Calculated properties

* B2 YRh (Pm-3m): PET-OMATPES (a learned potential that was trained on r2SCAN), at its own relaxed structure and not DFT's unit cell volume (Z = 1) 39.96 Å³
* Zn4S3Se (Cm): PET-OMat-S (machine-learned potential) unit cell volume 336.8 Å³, number of formula units Z 2
* LiBaPd (P4/nmm): r2SCAN unit cell volume (Z = 2) 156.8 Å³
* Hf3TaSiC (Aem2): PET-MAD-S 1.6 (machine-learned potential) unit cell volume 383.7 Å³, number of formula units Z 4
* CsTi$_{4}$Ru$_{10}$Al$_{4}$Sb$_{2}$ (I4/mmm): r2SCAN unit cell volume 729.5 Å³, number of atoms in the cell 42
* In$_{5}$Ga$_{3}$Te$_{8}$ (C2): SevenNet-l3i5 (machine-learned potential) unit cell volume 1059 Å³, number of formula units Z 2, volume per atom 33.10 Å³
* NbPt$_{7}$ (Fm-3m): PBEsol unit cell volume 485.8 Å³, number of atoms in the cell 32
* WCoGa$_{8}$ (Pm-3m): r2SCAN unit cell volume (Z = 1) 180.2 Å³, volume per atom 18.02 Å³
* K$_{3}$Li$_{2}$F$_{7}$ (P2/m): r2SCAN unit cell volume 163.9 Å³, number of atoms in the cell 12, volume per atom 13.66 Å³
* AgInB$_{2}$C$_{2}$ (P-3m1): PET-OMat-S (machine-learned potential) unit cell volume (6 atoms) 68.25 Å³, volume per atom 11.37 Å³
* YAgS2 (P2/m): r2SCAN unit cell volume (Z = 2) 186.9 Å³
* alpha-quartz germanium oxide: r2SCAN+rVV10 unit cell volume 118.6 Å³, number of atoms in the cell 9
* In$_{3}$Ga$_{5}$As$_{7}$Sb (Pm): PET-OMat-S (machine-learned potential) unit cell volume 428.6 Å³, number of formula units Z 1
* Ti$_{6}$Nb$_{3}$Mn$_{12}$AlSn$_{2}$ (P-3m1): r2SCAN unit cell volume (24 atoms) 374.4 Å³
* zircon-type samarium vanadate: r2SCAN unit cell volume 337.4 Å³, number of atoms in the cell 24
* CoPt2Zn8 (Immm): r2SCAN unit cell volume 309.3 Å³, number of formula units Z 2
* Hf2S (Cmcm): PET-OMat-S (machine-learned potential) unit cell volume 233.7 Å³, number of formula units Z 4
* K2NaFeO3 (Cmme): r2SCAN unit cell volume 451.1 Å³, number of formula units Z 4, volume per atom 16.11 Å³
* Sc$_{3}$Hf$_{2}$N$_{4}$ (C2/m): r2SCAN unit cell volume (18 atoms) 230.6 Å³, volume per atom 12.81 Å³
* ordered Ti$_{1.5}$Hf$_{1.5}$V (Immm): MACE-MPA-0 (machine-learned potential) unit cell volume 290.0 Å³, number of atoms in the cell 16
* V$_{2}$Co$_{5}$Ni (I4/mmm): SevenNet-l3i5 (machine-learned potential) unit cell volume (Z = 2) 174.2 Å³
* Cs$_{2}$KAgCl$_{6}$ (Fm-3m): r2SCAN unit cell volume (Z = 4) 1292 Å³, volume per atom 32.29 Å³
* alpha-tin(II) sulfide (Pnma): r2SCAN unit cell volume 205.0 Å³, number of formula units Z 4, volume per atom 25.62 Å³
* W$_{2}$In$_{2}$BC (Amm2): MACE-MPA-0 (machine-learned potential) unit cell volume (Z = 2) 181.9 Å³
* Ga3Al2P2Sb3 (R3m): r2SCAN unit cell volume (hexagonal axes) 759.2 Å³, number of atoms in the cell 30
* BeCdZn$_{2}$Se$_{4}$ (R3m): PBEsol unit cell volume (hexagonal axes, 24 atoms) 535.3 Å³
* ZrCo$_{2}$ (Fd-3m): PET-OMat-S (machine-learned potential) unit cell volume 328.4 Å³, number of atoms in the cell 24
* Na4AuBr3 (Cmmm): PET-OMAD-S (machine-learned potential) unit cell volume (Z = 2) 420.5 Å³
* ScAg$_{3}$Zn$_{8}$ (Pm-3m): r2SCAN unit cell volume (36 atoms) 578.9 Å³, volume per atom 16.08 Å³
* Sr$_{3}$Al$_{2}$Ge$_{4}$ (C2/m): MACE-MPA-0+D3(BJ) (machine-learned potential) unit cell volume (18 atoms) 429.6 Å³
* PdTl2BrCl5 (I4mm): PBEsol unit cell volume 458.4 Å³, number of atoms in the cell 18
* alpha-praseodymium metaborate: r2SCAN+rVV10 unit cell volume (40 atoms) 408.4 Å³